Computed values

When TaV<sub>14</sub>Mo (Cmmm) is calculated with DFT-r2SCAN, the cell volume per atom is 14 A^3/atom.

When HgGa<sub>2</sub>Se<sub>4</sub> (P-42m) is calculated with DFT (LDA), the cell volume per atom is 25 A^3/atom.